Compound, Space group, Method, Result
Mn2Pd8S, P4/mmm, r2SCAN, unit cell volume 165.3 Å³; number of formula units Z 1
Zr₂AsN, P4/mmm, PBEsol, unit-cell volume (4 atoms) 64.22 Å³; volume per atom 16.06 Å³
BaLi₄La, F4̄3m, PBEsol, volume of the unit cell 686.9 Å³; number of atoms in the cell 24; volume per atom 28.62 Å³
Sr₂Ta₂O₇, Cmcm, SevenNet-l3i5 (machine-learned potential), volume of the unit cell (44 atoms) 635.2 Å³
SiC, Cm, r2SCAN, volume of the conventional unit cell 176.6 Å³; number of formula units Z 8
LaMn2Si2, I4/mmm, PET-OMat-S (machine-learned potential), volume of the unit cell (10 atoms) 170.6 Å³; volume per atom 17.06 Å³
La2Rh2Pd4B, P4/mmm, r2SCAN, unit cell volume (9 atoms) 152.4 Å³
P₂S₃, P2₁/c, r2SCAN+D3(BJ), unit cell volume (Z = 4) 451.9 Å³
Zn2CdO3, Immm, r2SCAN, volume of the conventional unit cell (12 atoms) 130.4 Å³
TaN, P6̄2m, r2SCAN+D3(BJ)+SOC, cell volume (Z = 3) 67.45 Å³; volume per atom 11.24 Å³
Pd₂NiSi₂, P3m1, r2SCAN, unit cell volume 153.1 Å³; number of formula units Z 2
Sc15VC8, P3m1, PBEsol, unit cell volume 408.7 Å³; number of formula units Z 1
CuFeBr₄, P4̄2c, r2SCAN+U+rVV10, volume of the unit cell 332.9 Å³; number of formula units Z 2; volume per atom 27.74 Å³
Hf₃Bi₂N₂, P6₃/mmc, r2SCAN, volume of the unit cell (Z = 2) 263.3 Å³
LiAuH₂S₂, Pm, PET-OMAD-S (machine-learned potential), cell volume V (Z = 1) 92.35 Å³; volume per atom 15.39 Å³
ScInN₂, P3m1, r2SCAN, cell volume 143.9 Å³; number of formula units Z 3; volume per atom 12.00 Å³
SrAu₂F₈, P2/c, r2SCAN+rVV10, unit-cell volume (22 atoms) 331.8 Å³; volume per atom 15.08 Å³
Ti₈CoPd₃, P4/mmm, r2SCAN, unit-cell volume (Z = 1) 186.7 Å³
MgHg₃Se₃Te, Pmm2, MACE-MPA-0 (machine-learned potential), cell volume V 202.1 Å³; number of formula units Z 1
Zr₄S₃Se₅, P3m1, PBE+D3(BJ), cell volume V 276.5 Å³; number of atoms in the cell 12
Cd₂ZnTe₃, I4̄m2, LDA+U, cell volume (Z = 2) 370.8 Å³; volume per atom 30.90 Å³
La₃P₂Se, C2/m, SevenNet-0 (machine-learned potential), cell volume 336.5 Å³; number of atoms in the cell 12; volume per atom 28.04 Å³
Ru₃Co₂Al₅, P4/mmm, optB88-vdW, unit-cell volume 128.1 Å³; number of atoms in the cell 10; volume per atom 12.81 Å³
HgZnSeTe, Cc, PET-OMAD-S (machine-learned potential), unit cell volume (16 atoms) 448.7 Å³
Hf₂CuAg, Cmm2, r2SCAN, unit cell volume 144.2 Å³; number of atoms in the cell 8
spinel ZnCo₂O₄, -, optB88-vdW, cell volume V (Z = 8) 537.0 Å³
TiWCoPt, Pmmm, r2SCAN+rVV10, volume of the conventional unit cell (Z = 1) 55.48 Å³; volume per atom 13.87 Å³
Li₂MnScSe₄, P2/m, r2SCAN, cell volume (8 atoms) 158.6 Å³
Rb3Ag3Nb2S8, C2, r2SCAN+rVV10, conventional cell volume 884.5 Å³; number of atoms in the cell 32
La4Cd4SiGe3, C2, r2SCAN, unit cell volume (24 atoms) 617.8 Å³
CuAs, P6₃/mmc, r2SCAN+rVV10, cell volume (Z = 2) 62.40 Å³; volume per atom 15.60 Å³
FePtNi2, F222, r2SCAN, unit-cell volume 195.9 Å³; number of formula units Z 4